crystal & symmetry & system & method & remark & result \\
\hline
trigonal CrKS$_2$O$_8$ & P$\bar{3}$, trigonal & $\mathrm{Se_{S}}$ defect, 1 in 6 & r2SCAN+rVV10 & - & net magnetic moment of the simulation cell (spin only) 9 μ_B; maximum site-projected spin moment 2.553 μ_B \\
In3AlP3As & Pmm2 & neutral Al vacancy, 32-atom cell & r2SCAN+D4 & doubtful: the moment doesn't fit the electron count, so bands are partly filled on this k-mesh & net magnetic moment of the simulation cell (spin only) 1.888 μ_B; maximum site-projected spin moment 0.368 μ_B \\
triclinic RuLaBa$_2$O$_6$ & P$\bar{1}$, triclinic & $\mathrm{Co_{Ru}}$ defect, 1 in 4 & PBEsol & not the ground state; doubtful: the moment doesn't fit the electron count, so bands are partly filled on this k-mesh & net magnetic moment of the simulation cell (spin only) 9.202 μ_B; maximum site-projected spin moment 1.472 μ_B \\
triclinic bismuth niobate & - & $\mathrm{Pt_{Bi}}$ defect (7-fold site), 25% Pt & r²SCAN & - & net magnetic moment of the simulation cell (spin only) 1 μ_B; maximum site-projected spin moment 0.443 μ_B \\
trigonal Sn$_3$TiS$_6$Se$_2$ & P3m1, trigonal & $\mathrm{In_{Sn}}$ defect (site 3 of 3), 1 in 12 & rVV10 & doubtful: the moment doesn't fit the electron count, so bands are partly filled on this k-mesh & net magnetic moment of the simulation cell (spin only) 0.778 μ_B; maximum site-projected spin moment 0.172 μ_B \\
Li2AgBiCl6 & R3 & neutral Cl vacancy (site 1 of 2), 30-atom cell & r²SCAN & - & net magnetic moment of the simulation cell (spin only) 1 μ_B; maximum site-projected spin moment 0.360 μ_B \\
trigonal Al$_3$GaIn$_2$P$_6$ & P3m1, trigonal & neutral $\mathrm{V_{Al}}$ defect (site 2 of 3), 36-atom cell & MGGAC & doubtful: the moment doesn't fit the electron count, so bands are partly filled on this k-mesh & net magnetic moment of the simulation cell (spin only) 2.697 μ_B; maximum site-projected spin moment 0.335 μ_B \\
tetragonal ordered RbCl$_{0.75}$Br$_{0.25}$ & I4/mmm, tetragonal & $\mathrm{Te_{Cl}}$ defect (site 1 of 2), 1 in 15 & MS1 & - & net magnetic moment of the simulation cell (spin only) 0.999 μ_B \\
monoclinic LiNbO$_3$ (LN) & Pm, monoclinic & $\mathrm{P_{O}}$ defect (2-fold site), 1 in 18 & PBEsol & - & net magnetic moment of the simulation cell (spin only) 1 μ_B; maximum site-projected spin moment 0.300 μ_B \\
tetragonal IrBa$_2$O$_4$ & P4/mmm, tetragonal & $\mathrm{S_{O}}$ defect, 1 in 16 & r2SCAN+rVV10 & not the ground state & net magnetic moment of the simulation cell (spin only) 12 μ_B; maximum site-projected spin moment 1.337 μ_B \\
monoclinic ReCoSr$_2$O$_6$ & P2$_1$/c, monoclinic & $\mathrm{Cl_{O}}$ defect (site 1 of 3), 1 in 24 & TASK & not the ground state; doubtful & net magnetic moment of the simulation cell (spin only) 13 μ_B; maximum site-projected spin moment 2.749 μ_B \\
ordered HfS$_{1.6}$Se$_{0.4}$ & - & neutral $\mathrm{V_{Se}}$ defect in a sheet, 30-atom cell & HSE12s & doubtful & net magnetic moment of the simulation cell (spin only) 0.000 μ_B \\